[r2SCAN+U] BaMnTeO6 [P312], 600 K: lattice thermal conductivity within one 100 nm grain (a) = 4.0 W/(m K), lattice thermal conductivity within one 100 nm grain (b) = 4.0 W/(m K), lattice thermal conductivity within one 100 nm grain (c) = 1.8 W/(m K)
[r2SCAN] Sr2YMg [P4mm]: formation energy = 0.04 eV per atom
[r2SCAN] MgAu5Sb [P4/mmm], 121Sb Mössbauer spectrum: isomer shift against InSb (Sb) = -2.32 mm/s, quadrupole coupling (Sb) = -3.67 mm/s, field gradient Vzz (Sb) = 8.37 ×10²¹ V/m², field gradient's asymmetry (Sb) = 0.00
[r2SCAN+U and HSE06] CaCo3(CO3)4 [P1]: static dielectric constant = 9.3